{"formula": "Cu2WO4", "sg": "P2/c, monoclinic", "xc": "DFT (r2SCAN)", "shear modulus [GPa]": 31, "Young's modulus [GPa]": 80}